{"compound": "Cl1 I2 Sc1", "space_group": "C2/m", "method": "r2SCAN+rVV10", "conventional cell volume [Å³]": 567.8, "number of formula units Z": 4}
{"compound": "FeCo5Pt4", "space_group": "Amm2", "method": "r2SCAN", "cell volume [Å³]": 261.4, "number of atoms in the cell": 20}
{"compound": "tetragonal FeTe", "space_group": "P4/nmm", "method": "r2SCAN+rVV10, at 300 K with vibrations", "cell volume V (Z = 2) [Å³]": 102.1}
{"compound": "Ba2CuO2F2", "space_group": "I4/mmm", "method": "PBEsol", "volume of the conventional unit cell [Å³]": 218.3, "number of atoms in the cell": 14, "volume per atom [Å³]": 15.59}
{"compound": "Ge1 Ni3 Pt3 Si2", "space_group": "Pm", "method": "MACE-MPA-0 (machine-learned potential)", "unit cell volume [Å³]": 120.9, "number of formula units Z": 1}
{"compound": "intermetallic Ca2MgNi4In3", "space_group": "P-4m2", "method": "r2SCAN", "unit cell volume (Z = 1) [Å³]": 197.9}
{"compound": "intermetallic ZrAu3", "space_group": "Pmmn", "method": "MACE-MPA-0 (machine-learned potential)", "unit cell volume (8 atoms) [Å³]": 149.1}
{"compound": "InSnI3 (indium tin iodide)", "space_group": "C2/m", "method": "PET-OMAD-S+D3(BJ) (machine-learned potential)", "remark": "doubtful: it relaxed to a cell whose proportions differ from the given one's by over 8%", "volume of the conventional unit cell [Å³]": 704.1, "number of atoms in the cell": 20, "volume per atom [Å³]": 35.20}
{"compound": "B1 O3 Pb1 Rb1", "space_group": "P3", "method": "r2SCAN", "unit-cell volume [Å³]": 123.7, "number of atoms in the cell": 6}
{"compound": "Ba4Li3AgSb4 (barium lithium silver antimonide)", "space_group": "Imm2", "method": "r2SCAN+rVV10", "cell volume (Z = 2) [Å³]": 754.5}
{"compound": "Al2 As1 P1", "space_group": "P-4m2", "method": "rev-vdW-DF2", "conventional cell volume (4 atoms) [Å³]": 88.06}
{"compound": "W3Mo3Al2", "space_group": "Pmm2", "method": "r2SCAN", "volume of the unit cell [Å³]": 121.9, "number of formula units Z": 1, "volume per atom [Å³]": 15.24}